DFT results

crystal  symmetry  system  theory  remark  result
Cu2MgSiSe4  #31  Mg-site Cr  r2SCAN with HSE06 band edges  further charges may be stable  number of singly occupied orbitals in the 0 charge state 4; number of singly occupied orbitals in the -1 charge state 5
alpha-Li3AlF6  -  vacant F site, site at 0.03 0.1 0.64, multiplicity 4, Wyckoff letter a  r2SCAN with HSE06 band edges  -  number of singly occupied orbitals in the +1 charge state 0.00; number of singly occupied orbitals in the 0 charge state 1; number of singly occupied orbitals in the -1 charge state 0.00
Zr2ON2  #1  N-site Si, site at 0.49 0.8 0.52, multiplicity 1, Wyckoff letter a  r2SCAN with HSE06 band edges  further charges may be stable  number of singly occupied orbitals in the +3 charge state 0.00; number of singly occupied orbitals in the +1 charge state 0.00; number of singly occupied orbitals in the 0 charge state 1
LaHPo  #187  vacant H site  r2SCAN with HSE06 band edges  -  number of singly occupied orbitals in the +1 charge state 0.00; number of singly occupied orbitals in the 0 charge state 1
SnGeO4  #109  O-site N, site 8b, x/a = 0, y/b = 0.19, z/c = 0.73  r2SCAN with HSE06 band edges  -  number of singly occupied orbitals in the +1 charge state 0.00; number of singly occupied orbitals in the 0 charge state 1; number of singly occupied orbitals in the -1 charge state 0.00
K5Na3Mo4O16  #1  K-on-Na antisite defect, site at 0.34 0.67 0.68, multiplicity 1, Wyckoff letter a  r2SCAN with HSE06 band edges  -  number of singly occupied orbitals in the +1 charge state 1; number of singly occupied orbitals in the 0 charge state 0.00